First-principles data

palmierite-type Mo2PbK2O8
functional: revTPSS
hole effective mass (harmonic mean over directions): 0.995 m_e

cubic CoPtZrHf (F-43m, cubic)
functional: MACE-MPA-0 (machine-learned potential)
E_form: -0.61 eV atom⁻¹

monoclinic Al7YN8 (Cm, monoclinic), carbon replacing nitrogen (C_N), 2a position (0.7, 0, 0.01), optimal growth conditions for forming this defect
functional: r²SCAN with HSE06 band edges
remark: further charges may be stable
defect formation energy ΔHD,q (q = +3, EF = EV): 0.13 eV
defect formation energy ΔHD,q (q = +2, EF = EV): 0.51 eV
defect formation energy ΔHD,q (q = +1, EF = EV): 0.72 eV
defect formation energy ΔHD,q (q = 0, EF = EV): 1.65 eV
defect formation energy ΔHD,q (q = -1, EF = EV): 3.02 eV

P6_3/mmc Mg (0001)/R-3m KYS2 (0001) interface
functional: r²SCAN+rVV10
shortest nearest-neighbour distance across the interface: 3.81 Å
interface dipole Δ: 1.74 eV